Computed values

When Cu5O4(AsO4)2 (space group P-1, no. 2) is calculated with r²SCAN, the C45 is 2.4 GPa, the C46 is 13.8 GPa and the C56 is -1.9 GPa.

When Ba2Pd(AsO4)2 (space group C2/m, no. 12) is calculated with r²SCAN, the C46 is 7.1 GPa.

We ran r²SCAN+rVV10 on C36H36N2Si2 (space group P-1, no. 2) and found that its C24 is -5.8 GPa, its C25 is 3.7 GPa, its C26 is -5.0 GPa, its C34 is -4.8 GPa, its C35 is 2.9 GPa and its C36 is -1.2 GPa.

When Y3MgAg (space group Cmcm) is calculated with r²SCAN, the C44 is 35.4 GPa, the C55 is 20.7 GPa and the C66 is 33.4 GPa.

We ran r²SCAN+rVV10 on Sr2SnTe2S2 (space group P21/m, no. 11) and found that its C44 is 19.5 GPa, its C55 is 23.5 GPa, its C66 is 2.2 GPa, its C15 is -4.3 GPa, its C25 is 1.3 GPa and its C35 is 3.3 GPa.

We ran r²SCAN on AgMg3S4 (space group Pm-3m, no. 221) and found that its C11 is 153 GPa, its C12 is 48.3 GPa and its C44 is 46.8 GPa.

We ran r²SCAN on scheelite LuNbO4 (space group I41/a) (remark: elastically unstable) and found that its C11 is 292 GPa, its C12 is 132 GPa, its C13 is 76.6 GPa, its C33 is 239 GPa, its C44 is 38.4 GPa and its C66 is 0.4 GPa.

When TiMo8 (space group C2/m, no. 12) is calculated with r²SCAN, the C44 is 121 GPa, the C55 is 134 GPa, the C66 is 119 GPa, the C15 is -16.5 GPa, the C25 is 30.3 GPa and the C35 is -11.0 GPa.